{"compound": "monoclinic Y3NiGe3 (yttrium nickel germanide)", "space_group": "C2/m, No. 12", "method": "r²SCAN", "resistivity at 300 K of a square wire 8 nm wide in r2SCAN, with any correction for spin-orbit coupling [μΩ cm]": 100.0, "Drude lifetime of the electrons at 300 K in r2SCAN, with any correction for spin-orbit coupling [fs]": 9.5, "phonon-limited resistivity at 77 K by Ziman's formula in r2SCAN, with any correction for spin-orbit coupling [μΩ cm]": 14.96, "plasma energy in r2SCAN [eV]": 2.40, "rise of the phonon-limited resistivity with temperature at 300 K in r2SCAN, with any correction for spin-orbit coupling [% per K]": 0.356, "ratio of the highest to the lowest resistivity by direction in r2SCAN, with any correction for spin-orbit coupling": 1.36}